Calculated properties

Formula; Symmetry; Theory; Result
CoPdGe2; Pmn21, orthorhombic; rSCAN; "volume of the conventional unit cell 115.5 Å³; number of atoms in the cell 8"
Hf3Ti3CN2; P31m, trigonal; GGA-PBEsol; "unit cell volume 125.6 Å³; number of formula units Z 1"
Y12Co6Pd; Im-3, cubic; r²SCAN; "cell volume V 893.4 Å³; number of formula units Z 2"
TiHfC2; R-3m, rhombohedral; r²SCAN; "unit cell volume (hexagonal axes) 136.0 Å³; number of formula units Z 3"
Ba2Sr2InGa3Al4; I4mm; HSE; "volume of the conventional unit cell 661.8 Å³; number of atoms in the cell 24"
HfOBr2; Imm2, orthorhombic; r²SCAN+rVV10; "unit cell volume 194.9 Å³; number of atoms in the cell 8"
L10 manganese aluminum; -; GGA-PBEsol; unit cell volume (2 atoms) 25.49 Å³
PbSc3Te6; C2/m, monoclinic; r²SCAN; volume of the unit cell (20 atoms) 673.0 Å³
BaAg2SiTe2S2; Fmm2, orthorhombic; r²SCAN+rVV10; unit cell volume (32 atoms) 861.1 Å³
BaSr3SnSeS4; P1, triclinic; r²SCAN+rVV10; "volume of the unit cell 286.9 Å³; number of formula units Z 1"
Cd3ZnO4; Pmn21, orthorhombic; r²SCAN; "unit cell volume 240.3 Å³; number of formula units Z 2"
hafnium silicate; Cmmm, orthorhombic; DFT-LDA; "unit cell volume 119.6 Å³; number of formula units Z 2; volume per atom 9.968 Å³"
hexagonal diamond silicon; -; GGA-PBEsol; "conventional cell volume 80.23 Å³; number of atoms in the cell 4"
MnNiSi; P4/nmm, tetragonal; r²SCAN+rVV10; cell volume V (Z = 2) 72.12 Å³
Ti2GeO6; Ibam; r²SCAN; "volume of the unit cell 620.3 Å³; number of formula units Z 4"
Ti2RuSi2; C2/m, monoclinic; vdW-DF-cx; "cell volume V 146.9 Å³; number of atoms in the cell 10"